Calculated properties

Within DFT (r2SCAN), La2Ge2Si (Cmcm) is found to have a net magnetic moment of 0.00 μB per formula unit. Mn3Fe3GeAs2 (P-62m) was studied in DFT (r2SCAN), where its net magnetic moment equals 0.00 μB per formula unit. Within DFT (r2SCAN), K2Cu3CoS4 (C222) is found to have a net magnetic moment of 0.00 μB per formula unit. Within r2SCAN+rVV10, Pt2GeSiTe2 (P-1) is found to have a net magnetic moment of 0.00 μB per formula unit.